formula  symmetry  theory  remark  result  experiment
PbCsSb  P3m1  r2SCAN  -  mass density 5.88 g/cm³; ΔE vs. competing phases 18 meV atom⁻¹; cohesive energy (E_coh) 2.46 eV per atom  -
ilmenite NaSbO3  -  rev-vdW-DF2  -  mass density 4.83 g/cm³; ΔE vs. competing phases -85 meV atom⁻¹  density 4.82 g/cm³ (brizziite, specific gravity)
TiCu2MgTe4  I-42m  r2SCAN  -  mass density 5.127 g/cm³; avg. NN distance rNN 2.625 Å; lattice parameter along the a axis 6.159 Å; c lattice constant 12.12 Å; mean distance between the titanium site and the 4 closest atoms 2.634 Å  -
PmBi2  Pnma  r2SCAN  -  mass density 9.89 g/cm³; ΔE vs. competing phases 66 meV atom⁻¹; density of states at the Fermi energy 0.68 per eV per atom  -
RuLu3  Pnma  r2SCAN  -  mass density 10.72 g/cm³; ΔE vs. competing phases -20 meV atom⁻¹; cohesive energy (E_coh) 5.19 eV per atom; density of states at the Fermi energy 0.53 per eV per atom  -
glassy 61.4HfO2–32.8SrO–5.8Ta2O5 (mol%)  -  r2SCAN+rVV10  a learned potential made the glass  ρ 7.72 g/cm³  -
Ga3FeSc2  P6_3/mmc  r2SCAN  -  mass density 5.96 g/cm³  -
Nb12IrAu3  Pmmm  r2SCAN  -  mass density 11.2 g/cm³  -
Pt4Sr3Sb4  Immm  r2SCAN+rVV10  -  mass density 9.21 g/cm³  -
Pt2ZnCu5O8  Immm  r2SCANh  -  mass density 8.25 g/cm³; ΔE vs. competing phases 19 meV atom⁻¹  -
Dy3SbO3  C2/m  r2SCAN+rVV10  -  mass density 8.54 g/cm³; ΔE vs. competing phases 26 meV atom⁻¹  -
GaZn3Sc4  R-3m  r2SCAN  -  mass density 5.00 g/cm³; ΔE vs. competing phases 0 meV atom⁻¹; cohesive energy (E_coh) 3.40 eV per atom; density of states at the Fermi energy 0.75 per eV per atom  -